First-principles data

monoclinic MoRbCl6 (Cm)
functional: r²SCAN+U+rVV10
magnetic moment per formula unit: 0.00 μB

AgNbO3 (Cmcm)
functional: DFT-HSE06
magnetic moment per formula unit: 0.00 μB

LaRu2AsP (P4/nmm)
functional: DFT-PBEsol
magnetic moment per formula unit: 0.00 μB

orthorhombic Sn3VO8 (Immm)
functional: DFT-PBEsol
remark: another spin order may be lower
magnetic moment per formula unit: 1.00 μB

monoclinic Ni5Fe (C2/m)
functional: vdW-DF2
magnetic moment per formula unit: 5.45 μB

tetragonal Al2Ni2SrO6 (I4/mcm)
functional: PBE+U
magnetic moment per formula unit: 0.00 μB

monoclinic ZnCu2Ca2Ge3 (P21/m)
functional: DFT-r2SCAN
magnetic moment per formula unit: 0.00 μB

rhombohedral Yb7Na2As6 (R-3)
functional: DFT-PBE
magnetic moment per formula unit: 1.43 μB